Sn2MnTl3Se6 in C2/m
functional: r²SCAN+rVV10
V_zz at the Mn nucleus: -0.43 ×10²¹ V/m²
Mn quadrupolar asymmetry parameter η_Q: 0.05
modulus of the manganese nuclear quadrupole coupling e²Qq/h: 3.46 MHz
highest zero-field quadrupole resonance frequency of the Mn nuclei: 1.04 MHz
V_zz at the Sn nucleus: 1.22 ×10²¹ V/m²
Sn quadrupolar asymmetry parameter η_Q: 0.15

AuBi8AsCl9 in P21/c
functional: r²SCAN+rVV10
V_zz at the As nucleus: -3.98 ×10²¹ V/m²
As quadrupolar asymmetry parameter η_Q: 0.16
modulus of the arsenic nuclear quadrupole coupling e²Qq/h: 29.9 MHz
highest zero-field quadrupole resonance frequency of the As nuclei: 15.0 MHz